DFT results

DFT-r2SCAN gives HoIr (Pm-3m, cubic) a largest sphere-integrated spin magnetic moment (4f moments omitted) of 0.19 μB. DFT-r2SCAN gives Sm4Fe3B6 (C2/m, monoclinic) a largest sphere-integrated spin magnetic moment (4f moments omitted) of 3.05 μB.